DFT results

When Te2Se (P6_3mc) (+1% uniaxial strain parallel to [1-100]) is calculated with r²SCAN+D3(BJ), the calculated Eg is 0.55 eV. When RbMn5S8 (P1) is calculated with r2SCAN, the calculated Eg is 0.33 eV.